With LDA, we obtain for GeSi3 in C2/m a unit cell volume of 321.1 Å³ and a number of formula units Z of 4.
With PBEsol, we obtain for monoclinic AgLa$_{3}$O$_{6}$ in P2/m a unit cell volume of 150.6 Å³, a number of atoms in the cell of 10 and a volume per atom of 15.06 Å³.
With r2SCAN+D3(BJ), we obtain for C12H8Br2AgN4 in P-1 a unit cell volume of 332.3 Å³ and a number of formula units Z of 1.
With WC, we obtain for dhcp Al a unit cell volume (4 atoms) of 65.67 Å³ and a volume per atom of 16.42 Å³.